Simulation summary

PrPtPdIn [P6<sub>3</sub>mc]; PBEsol+DMFT; maximum dynamically screened moment of a d shell in the paramagnetic state: 0.016 Bohr magnetons; largest equal-time local magnetic moment of any d shell: 0.720 Bohr magnetons; quasiparticle mass enhancement 1/Z: 1.004